Computed values

Ba7In2N2Sb in No. 65 was studied in r2SCAN+rVV10, where its V/N equals 33.4 Å^3/atom.